{"compound": "MnVO4", "space_group": "Imma, orthorhombic", "method": "Boltzmann equation in r2SCAN+U", "remark": "without scattering by spins", "ratio of κ_ph along the most conductive direction to that along the least conductive (300 K, Boltzmann equation, r²SCAN+U)": 3.97, "lattice thermal conductivity along the least conductive direction at 300 K (BTE, r2SCAN+U) [W m⁻¹ K⁻¹]": 4.55, "κ_l,avg at T = 300 K from r²SCAN+U [W m⁻¹ K⁻¹]": 12.32}